Calculated properties

Compound  Symmetry  Functional  Result
Mn2 O6 Sr3  I4/mmm, #139  r2SCAN+U  mean Sr on-site force constant 124 N/m; mean Mn on-site force constant 320 N/m; mean O on-site force constant 156 N/m
ErVO4  I41/amd  DFT (r2SCAN)  mean Er on-site force constant 216 N/m; mean V on-site force constant 825 N/m; mean O on-site force constant 252 N/m
La4 O7 S3 Si2  I4$_{1}$/amd, #141  DFT (r2SCAN)  mean La on-site force constant 159 N/m; mean Si on-site force constant 706 N/m; mean O on-site force constant 275 N/m; mean S on-site force constant 91 N/m
CsGdSiS4  P212121  r2SCAN+rVV10  mean Cs on-site force constant 29 N/m; mean Gd on-site force constant 125 N/m; mean Si on-site force constant 323 N/m; mean S on-site force constant 141 N/m
MgTi2VO6  R3  r2SCAN+U  mean Mg on-site force constant 174 N/m; mean Ti on-site force constant 332 N/m; mean V on-site force constant 241 N/m; mean O on-site force constant 201 N/m
Ca8 N4 Se1  F-43m, #216  DFT (r2SCAN)  mean Ca on-site force constant 107 N/m; mean N on-site force constant 102 N/m; mean Se on-site force constant 108 N/m
tellurium  R-3, #148  r2SCAN+rVV10  mean Te on-site force constant 68 N/m
Ba1 Ge2 Rh2  I4/mmm, #139  DFT (r2SCAN)  mean Ba on-site force constant 61 N/m; mean Rh on-site force constant 193 N/m; mean Ge on-site force constant 166 N/m
NaP2  C2/m  DFT (r2SCAN)  mean Na on-site force constant 27 N/m; mean P on-site force constant 181 N/m
RuSeS  P213  DFT (r2SCAN)  mean Ru on-site force constant 292 N/m; mean Se on-site force constant 232 N/m; mean S on-site force constant 214 N/m
Cl1 Ho1 Mo1 O4  C2/m, #12  DFT (r2SCAN)  mean Ho on-site force constant 189 N/m; mean Mo on-site force constant 972 N/m; mean O on-site force constant 264 N/m; mean Cl on-site force constant 71 N/m
Ca1 O6 Ru1 Sr1 Y1  Pc, #7  DFT (r2SCAN)  mean Sr on-site force constant 119 N/m; mean Ca on-site force constant 95 N/m; mean Y on-site force constant 254 N/m; mean Ru on-site force constant 556 N/m; mean O on-site force constant 175 N/m